Computed values

crystal	space group	theory	remark	result
Sr2La2O5	Cmce	PBEsol	-	cell volume V (Z = 4) 558.7 Å³; volume per atom 15.52 Å³
In2PAs	R-3m	PBEsol	-	cell volume V (hexagonal axes, 12 atoms) 257.6 Å³; volume per atom 21.47 Å³
β-Sn3N4	P6_3/m	revPBE	-	cell volume V 249.4 Å³; number of atoms in the cell 14
PtNiAl2	Fm-3m	EAM (force field)	-	cell volume V 220.2 Å³; number of formula units Z 4
SbBr3	Pnma	r2SCAN+rVV10	-	cell volume V 531.8 Å³; number of atoms in the cell 16
TlReO4	P4/nbm	r2SCAN	-	cell volume V (Z = 2) 222.0 Å³
FrInTe	Cmcm	r2SCAN+rVV10	-	cell volume V 511.7 Å³; number of atoms in the cell 12
Mg2HgF6	P-31m	HSE06	-	cell volume V (Z = 1) 115.7 Å³
SrPd2In	Pmma	SevenNet-l3i5 (machine-learned potential)	doubtful: it relaxed to a cell whose proportions differ from the given one's by over 8%	cell volume V 187.3 Å³; number of formula units Z 2
YInSe2	R-3m	PBEsol	-	cell volume V (hexagonal axes, Z = 3) 325.8 Å³; volume per atom 27.15 Å³
Ca2YGa6	P6/mmm	LDA	-	cell volume V (Z = 1) 179.5 Å³
KBe2F5	P321	r2SCAN	-	cell volume V 105.4 Å³; number of atoms in the cell 8; volume per atom 13.17 Å³